Computed values

## triclinic Ag₂Cl₈TcTl (P-1)
r2SCAN+rVV10 results
hole effective mass at 5° from the c axis: 0.26 mₑ
effective mass of holes in a direction inclined at 10° to [1−10]: 1.3 mₑ

## orthorhombic NaO₁₁V₆ (Cmc2₁)
r2SCAN+U results
a-axis hole mass mh,a: 3.6 mₑ
hole effective mass along b: 5.2 mₑ
hole mass parallel to the c-axis: 22 mₑ

## monoclinic K₂MgO₆Pd₂ (C2/m)
DFT (r2SCAN) results
hole effective mass mh* at 5° from [100]: 1.2 mₑ
hole effective mass along b: 2.2 mₑ
hole effective mass at 5° from the normal to the ab plane: 9.6 mₑ

## orthorhombic F₁₁FeSn₂ (Ibam)
r2SCAN+U results
hole effective mass along b: 4.7 mₑ
a-axis hole mass mh,a: 12 mₑ
hole mass parallel to the c-axis: 14 mₑ

## monoclinic FrLiPbS₂ (C2/m)
r2SCAN+rVV10 results
hole effective mass mh* at 2° from [100]: 1.1 mₑ
hole effective mass along b: 2.7 mₑ
hole effective mass at 2° from the normal to the ab plane: 25 mₑ

## monoclinic Ca₂MgSn₃Te₆ (C2/m)
r2SCAN+rVV10 results
hole effective mass along b: 0.26 mₑ
hole effective mass at 4° from the c axis: 0.29 mₑ
hole eff. mass (4° from bc-plane normal): 0.34 mₑ

## triclinic Cu₂O₄Zn (P-1)
DFT (r2SCAN) results
hole eff. mass (9° from bc-plane normal): 1.2 mₑ
hole effective mass at 19° from the c axis: 3.1 mₑ
hole mass mh at 16° off the b-axis: 5.0 mₑ

## orthorhombic CuLa₂ScTe₅ (Cmc2₁)
r2SCAN+rVV10 results
a-axis hole mass mh,a: 0.25 mₑ
hole mass parallel to the c-axis: 0.73 mₑ
hole effective mass along b: 1.0 mₑ